Simulation summary

Q: What does hybrid DFT (HSE06) give for the Hg self-interstitial in MgHg2S3 in Imm2 (remark: further charges may be stable)?
A: The transition level ε(2+/+) measured from the VBM is 1.50 eV, the transition level ε(2+/+) measured down from the CBM is 0.04 eV, the transition level ε(+/0) measured from the VBM is 1.53 eV and the transition level ε(+/0) measured down from the CBM is 0.01 eV.

Q: What does hybrid DFT (HSE06) give for K2SmMoO4(PO4) in Ibca (remark: 4f levels left out)?
A: The calculated energy gap is 5.56 eV.

Task: estimate the DFT (r2SCAN) result for RbCd(NO2)3 in R3.
Answer: ⟨q_Bader⟩(Rb) 0.92 e, ⟨q_Bader⟩(Cd) 1.32 e, ⟨q_Bader⟩(N) 0.49 e and ⟨q_Bader⟩(O) -0.62 e

Task: estimate the DFT (r2SCAN) result for Ga4Bi in Imma (remark: elastically unstable).
Answer: ρ 7.66 g/cm³

Task: estimate the DFT (r2SCAN) result for TaPt in Pmma (under uniaxial strain of +2% in the [001] direction).
Answer: frequency of the lowest Γ-point optical mode (negative values denote imaginary frequencies) 54.43 cm^-1

Task: estimate the DFT (r2SCAN) result for ZnVAsO6 in P-31c.
Answer: in-plane (ab) hole effective mass 3.9 m₀ and c-axis hole effective mass 1.2 m₀

Task: estimate the r2SCAN+rVV10 result for In3S4 in R-3m.
Answer: area-normalized exfoliation energy 17.6 meV/Å², E_exf per atom 32 meV per atom, exfoliation energy from a more stable stacking 18.3 meV/Å², monolayer DOS at E_F 0.14 per eV per atom and monolayer work function 5.25 eV

Task: estimate the hybrid DFT (HSE06) result for a disordered solid solution of Cu2Cd0.6Zn0.4GeTe4 in I-42m.
Answer: calculated band gap including spin-orbit coupling 0.41 eV, calculated minimum direct band gap 0.65 eV and calculated bowing parameter b of the energy gap 0.04 eV